Calculations on dysprosium oxide fluoride (DyOF) (R-3m) with r2SCAN yield a hole mass (in the ab plane) of 1.8 m_e.

Calculations on P63mc CdS(0001)A on Cmm2 V2MoO8(010) with r2SCAN+rVV10 yield a work of separation of 0.50 J/m², a shortest distance across of 2.41 Å and an interface dipole of -1.52 eV.